Calculated properties

AgZn3InS5 (P1, triclinic) by r²SCAN+SOC -> thermoelectric power of the undoped crystal along its lowest-resistivity direction at 900 K -799 uV/K, undoped Seebeck coefficient along the second-best conducting direction at 900 K -701 uV/K, intrinsic Seebeck coefficient along the least conductive principal axis at 900 K -902 uV/K
Ag2CuTaTe4 (P-42m) by r²SCAN+SOC -> intrinsic Seebeck coefficient along the a axis at 600 K 560 uV/K, intrinsic Seebeck coefficient along the a axis at 900 K 406 uV/K, undoped c-axis Seebeck coefficient at 600 K -42 uV/K, undoped c-axis Seebeck coefficient at 900 K 67 uV/K
HfTi2Ni2Pd2As4 (Pm, monoclinic) by HSE06+SOC -> intrinsic Seebeck coefficient at room temperature -14 uV/K, intrinsic Seebeck coefficient at 600 K -10 uV/K, intrinsic Seebeck coefficient at 900 K -2 uV/K